Simulation summary

* K2HfO3 (space group P6_3/mcm): G0W0@r²SCAN p-type Fermi surface complexity factor Nv*K* from G0W0 1.2, mh* (G0W0, lightest direction) 1.17 m_e, mh* (G0W0, heaviest direction) 5.55 m_e, assured hole complexity factor (G0W0) 1.2, assured valence-band density of states effective mass in the G0W0 approximation 2.43 m_e